rhombohedral Cu9ZrHf2 (R-3m) was studied in r2SCAN meta-GGA, where its unit cell volume (hexagonal axes, Z = 3) equals 505.4 Å³.